crystal	symmetry	method	result
bismuth indium telluride BiIn3Te4	Immm	r2SCAN+rVV10	imaginary part of the dielectric constant due to interband transitions at 0.5 eV 71; imaginary part of the dielectric constant due to interband transitions at 0.75 eV 34; imaginary part of the dielectric constant due to interband transitions at 1 eV 22; imaginary part of the dielectric constant due to interband transitions at 1.25 eV 13; imaginary part of the dielectric constant due to interband transitions at 1.5 eV 13; imaginary part of the dielectric constant due to interband transitions at 2 eV 22
magnesium palladium antimonide MgPd8Sb2	Immm	DFT (r2SCAN)	imaginary part of the dielectric constant due to interband transitions at 0.5 eV 65; imaginary part of the dielectric constant due to interband transitions at 0.75 eV 41; imaginary part of the dielectric constant due to interband transitions at 1 eV 40; imaginary part of the dielectric constant due to interband transitions at 1.25 eV 36; imaginary part of the dielectric constant due to interband transitions at 1.5 eV 27; imaginary part of the dielectric constant due to interband transitions at 2 eV 19
calcium nickel germanide CaNiGe	P21/c	DFT (r2SCAN)	imaginary part of the dielectric constant due to interband transitions at 3 eV 8.7; imaginary part of the dielectric constant due to interband transitions at 5 eV 6.5
yttrium nickel gallium silicide Y2Ni4GaSi3	P-4m2	DFT (r2SCAN)	imaginary part of the dielectric constant due to interband transitions at 0.5 eV 72; imaginary part of the dielectric constant due to interband transitions at 0.75 eV 42; imaginary part of the dielectric constant due to interband transitions at 1 eV 26; imaginary part of the dielectric constant due to interband transitions at 1.25 eV 17; imaginary part of the dielectric constant due to interband transitions at 1.5 eV 11; imaginary part of the dielectric constant due to interband transitions at 2 eV 12
lithium copper actinium fluoride Li4Cu3AcF12	Im-3	r2SCAN+U	imaginary part of the dielectric constant due to interband transitions at 3 eV 0.02; imaginary part of the dielectric constant due to interband transitions at 5 eV 0.70
Ca4RhGa intermetallic	C2/c	DFT (r2SCAN)	imaginary part of the dielectric constant due to interband transitions at 3 eV 5.9; imaginary part of the dielectric constant due to interband transitions at 5 eV 4.1
YRh2In	Fm-3m	DFT (r2SCAN)	imaginary part of the dielectric constant due to interband transitions at 3 eV 12; imaginary part of the dielectric constant due to interband transitions at 5 eV 6.9
Cu5Si (pentacopper silicide)	P-62m	DFT (r2SCAN)	imaginary part of the dielectric constant due to interband transitions at 0.5 eV 37; imaginary part of the dielectric constant due to interband transitions at 0.75 eV 46; imaginary part of the dielectric constant due to interband transitions at 1 eV 45; imaginary part of the dielectric constant due to interband transitions at 1.25 eV 24; imaginary part of the dielectric constant due to interband transitions at 1.5 eV 12; imaginary part of the dielectric constant due to interband transitions at 2 eV 11
CuInO3	R3m	DFT (r2SCAN)	imaginary part of the dielectric constant due to interband transitions at 3 eV 6.7; imaginary part of the dielectric constant due to interband transitions at 5 eV 2.8
BaCu	Pnma	DFT (r2SCAN)	imaginary part of the dielectric constant due to interband transitions at 3 eV 5.0; imaginary part of the dielectric constant due to interband transitions at 5 eV 2.0
Chevrel-phase Mo6SmSe8	-	DFT (r2SCAN)	imaginary part of the dielectric constant due to interband transitions at 3 eV 13; imaginary part of the dielectric constant due to interband transitions at 5 eV 13
calcium cobalt germanide CaCo4Ge6	I-42m	DFT (r2SCAN)	imaginary part of the dielectric constant due to interband transitions at 3 eV 20; imaginary part of the dielectric constant due to interband transitions at 5 eV 13
Cu5Al2Si	I4/mmm	DFT (r2SCAN)	imaginary part of the dielectric constant due to interband transitions at 3 eV 13; imaginary part of the dielectric constant due to interband transitions at 5 eV 7.6
Ba6Bi3O2	I4/mmm	r2SCAN+rVV10	imaginary part of the dielectric constant due to interband transitions at 0.5 eV 17; imaginary part of the dielectric constant due to interband transitions at 0.75 eV 4.6; imaginary part of the dielectric constant due to interband transitions at 1 eV 1.9; imaginary part of the dielectric constant due to interband transitions at 1.25 eV 0.81; imaginary part of the dielectric constant due to interband transitions at 1.5 eV 0.27; imaginary part of the dielectric constant due to interband transitions at 2 eV 2.7
AgAuTe	C2/m	r2SCAN+rVV10	imaginary part of the dielectric constant due to interband transitions at 3 eV 15; imaginary part of the dielectric constant due to interband transitions at 5 eV 8.6
MgTaPt6	P4/mmm	DFT (r2SCAN)	imaginary part of the dielectric constant due to interband transitions at 3 eV 24; imaginary part of the dielectric constant due to interband transitions at 5 eV 8.0
Zr2PS	R3m	DFT (r2SCAN)	imaginary part of the dielectric constant due to interband transitions at 0.5 eV 36; imaginary part of the dielectric constant due to interband transitions at 0.75 eV 46; imaginary part of the dielectric constant due to interband transitions at 1 eV 34; imaginary part of the dielectric constant due to interband transitions at 1.25 eV 24; imaginary part of the dielectric constant due to interband transitions at 1.5 eV 22; imaginary part of the dielectric constant due to interband transitions at 2 eV 18
CrCeOS2	C2/m	DFT (r2SCAN)	imaginary part of the dielectric constant due to interband transitions at 0.5 eV 3.9; imaginary part of the dielectric constant due to interband transitions at 0.75 eV 2.7; imaginary part of the dielectric constant due to interband transitions at 1 eV 1.8; imaginary part of the dielectric constant due to interband transitions at 1.25 eV 0.63; imaginary part of the dielectric constant due to interband transitions at 1.5 eV 1.6; imaginary part of the dielectric constant due to interband transitions at 2 eV 4.7
manganese aluminum silicide Mn4Al13Si4	F-43m	DFT (r2SCAN)	imaginary part of the dielectric constant due to interband transitions at 0.5 eV 73; imaginary part of the dielectric constant due to interband transitions at 0.75 eV 50; imaginary part of the dielectric constant due to interband transitions at 1 eV 40; imaginary part of the dielectric constant due to interband transitions at 1.25 eV 34; imaginary part of the dielectric constant due to interband transitions at 1.5 eV 30; imaginary part of the dielectric constant due to interband transitions at 2 eV 24
Sr2PtGa3 intermetallic	P-6m2	DFT (r2SCAN)	imaginary part of the dielectric constant due to interband transitions at 3 eV 6.1; imaginary part of the dielectric constant due to interband transitions at 5 eV 5.7
indium gallium germanide In2Ga2Ge	P4/mbm	DFT (r2SCAN)	imaginary part of the dielectric constant due to interband transitions at 3 eV 8.4; imaginary part of the dielectric constant due to interband transitions at 5 eV 2.0
VMo7	R-3m	DFT (r2SCAN)	imaginary part of the dielectric constant due to interband transitions at 3 eV 24; imaginary part of the dielectric constant due to interband transitions at 5 eV 18
ZrCo2Zn intermetallic	P4/mmm	DFT (r2SCAN)	imaginary part of the dielectric constant due to interband transitions at 0.5 eV 56; imaginary part of the dielectric constant due to interband transitions at 0.75 eV 61; imaginary part of the dielectric constant due to interband transitions at 1 eV 46; imaginary part of the dielectric constant due to interband transitions at 1.25 eV 32; imaginary part of the dielectric constant due to interband transitions at 1.5 eV 29; imaginary part of the dielectric constant due to interband transitions at 2 eV 27
Mg3AgAu12 intermetallic	P4/mmm	DFT (r2SCAN)	imaginary part of the dielectric constant due to interband transitions at 0.5 eV 69; imaginary part of the dielectric constant due to interband transitions at 0.75 eV 31; imaginary part of the dielectric constant due to interband transitions at 1 eV 13; imaginary part of the dielectric constant due to interband transitions at 1.25 eV 7.3; imaginary part of the dielectric constant due to interband transitions at 1.5 eV 4.8; imaginary part of the dielectric constant due to interband transitions at 2 eV 4.6
Ba2PtSn2 intermetallic	C2/m	DFT (r2SCAN)	imaginary part of the dielectric constant due to interband transitions at 0.5 eV 30; imaginary part of the dielectric constant due to interband transitions at 0.75 eV 21; imaginary part of the dielectric constant due to interband transitions at 1 eV 16; imaginary part of the dielectric constant due to interband transitions at 1.25 eV 14; imaginary part of the dielectric constant due to interband transitions at 1.5 eV 14; imaginary part of the dielectric constant due to interband transitions at 2 eV 11
mercury uranium fluoride Hg2UF6	P-31m	r2SCAN+rVV10	imaginary part of the dielectric constant due to interband transitions at 3 eV 3.8; imaginary part of the dielectric constant due to interband transitions at 5 eV 0.99
SrPd5As3	Cmcm	DFT (r2SCAN)	imaginary part of the dielectric constant due to interband transitions at 0.5 eV 67; imaginary part of the dielectric constant due to interband transitions at 0.75 eV 43; imaginary part of the dielectric constant due to interband transitions at 1 eV 36; imaginary part of the dielectric constant due to interband transitions at 1.25 eV 30; imaginary part of the dielectric constant due to interband transitions at 1.5 eV 21; imaginary part of the dielectric constant due to interband transitions at 2 eV 16
Ta4Nb3Re intermetallic	P4/mmm	DFT (r2SCAN)	imaginary part of the dielectric constant due to interband transitions at 3 eV 17; imaginary part of the dielectric constant due to interband transitions at 5 eV 20
AgAu6Bi intermetallic	P4/mmm	DFT (r2SCAN)	imaginary part of the dielectric constant due to interband transitions at 0.5 eV 88; imaginary part of the dielectric constant due to interband transitions at 0.75 eV 72; imaginary part of the dielectric constant due to interband transitions at 1 eV 62; imaginary part of the dielectric constant due to interband transitions at 1.25 eV 33; imaginary part of the dielectric constant due to interband transitions at 1.5 eV 27; imaginary part of the dielectric constant due to interband transitions at 2 eV 15
IrCu2 intermetallic	C2/m	DFT (r2SCAN)	imaginary part of the dielectric constant due to interband transitions at 0.5 eV 65; imaginary part of the dielectric constant due to interband transitions at 0.75 eV 63; imaginary part of the dielectric constant due to interband transitions at 1 eV 52; imaginary part of the dielectric constant due to interband transitions at 1.25 eV 37; imaginary part of the dielectric constant due to interband transitions at 1.5 eV 31; imaginary part of the dielectric constant due to interband transitions at 2 eV 24
HfZrGa6 intermetallic	P4/mmm	DFT (r2SCAN)	imaginary part of the dielectric constant due to interband transitions at 3 eV 16; imaginary part of the dielectric constant due to interband transitions at 5 eV 12
CaLaAu4Zn2 intermetallic	P4/mmm	DFT (r2SCAN)	imaginary part of the dielectric constant due to interband transitions at 3 eV 4.2; imaginary part of the dielectric constant due to interband transitions at 5 eV 6.2